Computed values

| formula | method | remark | result |
|---|---|---|---|
| body-centered cubic W(111)/hexagonal WSe₂(0001) contact | r²SCAN+rVV10 with HSE06 band edges | this method failed a lab check: a barrier's change between two metals on one substrate | electron Schottky barrier 0.612 eV; hole Schottky barrier 0.803 eV |
| Y/Ge(111) interface | r²SCAN with HSE06 band edges | - | electron Schottky barrier 0.229 eV; hole Schottky barrier 0.424 eV |
| interface between Si₀.₉Mg₀.₁O₁.₉ and 4H-SiC | r²SCAN with hybrid band edges | a learned potential made the glass; this method failed a lab check: barrier for electrons | electron injection barrier 2.948 eV |
| Ni₃Si/Si(111) interface, with interfacial Ge | r²SCAN with HSE06 band edges | this method failed its lab check | electron Schottky barrier 0.58 eV; hole Schottky barrier 0.54 eV |